Calculated properties

At the r2SCAN shifted to the HSE06 gap level, SrEu2(AsO4)2 in No. 166 shows an ordinary index no at 589 nm (E ⊥ c) of 1.90 and a refractive index along the c axis at 589 nm of 1.92.
At the r2SCAN+rVV10 shifted to the HSE06 gap level, rubidium magnesium plutonium selenide (Rb2MgPu2Se6) in No. 12 shows a RI at 589 nm (3° from the c axis) of 2.28, a RI at 589 nm (along b) of 2.65 and a refractive index (589 nm, nearly ⊥ bc plane) of 2.73.
At the r2SCAN shifted to the HSE06 gap level, SrP2TeO8 in No. 14 shows a RI at 589 nm (32° from the c axis) of 1.75, a RI at 589 nm (along b) of 1.80 and a refractive index at 589 nm in a direction 37° from the a axis of 1.86.
According to r2SCAN+rVV10 shifted to the HSE06 gap, RbNa3Ag2As2 in Pm has a refractive index at 589 nm in a direction 35° from the a axis of 3.07, a RI at 589 nm (along b) of 3.83 and a RI at 589 nm (47° from the c axis) of 3.91.
According to r2SCAN+rVV10 shifted to the HSE06 gap, C18H22Cl4N6O4Pt in No. 2 has a refractive index (589 nm, nearly ⊥ bc plane) of 1.68, a 589 nm refractive index along an indicatrix axis inclined at 49° to b of 1.94 and a RI at 589 nm (32° from the c axis) of 2.03.
According to r2SCAN+U shifted to the HSE06 gap, CuNi2Ge4O12 in No. 2 has a 589 nm refractive index along an indicatrix axis inclined at 15° to b of 1.70, a refractive index at 589 nm in a direction 42° from the a axis of 1.87 and a refractive index at 589 nm in a direction 49° from the a axis of 2.58.
At the r2SCAN+U+rVV10 shifted to the HSE06 gap level, NiSnF6·6H2O in No. 148 shows an ordinary index no at 589 nm (E ⊥ c) of 1.42 and a refractive index along the c axis at 589 nm of 1.44.
At the r2SCAN+rVV10 shifted to the HSE06 gap level, C12H12CrO6 in No. 161 shows an ordinary index no at 589 nm (E ⊥ c) of 1.90 and a refractive index along the c axis at 589 nm of 1.86.
According to r2SCAN+rVV10 shifted to the HSE06 gap, C2H10F10N2Np2 in No. 15 has a RI at 589 nm (along b) of 1.60, a refractive index (589 nm, nearly ⊥ bc plane) of 1.60 and a RI at 589 nm (3° from the c axis) of 1.61.
At the r2SCAN shifted to the HSE06 gap level, NaVTeO5 in No. 14 shows a refractive index along the c axis at 589 nm of 2.06, a RI at 589 nm (along b) of 2.06 and a n(589 nm) for E ⊥ bc of 2.14.
At the r2SCAN+rVV10 shifted to the HSE06 gap level, silver indium gallium chloride (AgInGa2Cl8) in No. 147 shows an ordinary index no at 589 nm (E ⊥ c) of 1.88 and a refractive index along the c axis at 589 nm of 1.87.
According to r2SCAN shifted to the HSE06 gap, barium neodymium indium oxide (BaNdInO4) in No. 14 has a RI at 589 nm (4° from the c axis) of 2.02, a RI at 589 nm (along b) of 2.03 and a refractive index (589 nm, nearly ⊥ bc plane) of 2.04.
According to r2SCAN shifted to the HSE06 gap, strontium titanium oxide (Sr2Ti7O16) in No. 148 has an ordinary index no at 589 nm (E ⊥ c) of 2.39 and a refractive index along the c axis at 589 nm of 2.50.
At the r2SCAN+rVV10 shifted to the HSE06 gap level, Sr2ErPaS6 in P21/c shows a refractive index at 589 nm in a direction 12° from the a axis of 2.50, a RI at 589 nm (46° from the c axis) of 2.52 and a RI at 589 nm (along b) of 2.53.
At the r2SCAN+rVV10 shifted to the HSE06 gap level, C10H18Cl2O2 in No. 4 shows a RI at 589 nm (along b) of 1.62, a refractive index at 589 nm in a direction 42° from the a axis of 1.63 and a RI at 589 nm (45° from the c axis) of 1.66.
At the r2SCAN+U shifted to the HSE06 gap level, cesium iron chromium oxide (CsFeCr2O8) in No. 147 shows an ordinary index no at 589 nm (E ⊥ c) of 2.17 and a refractive index along the c axis at 589 nm of 2.15.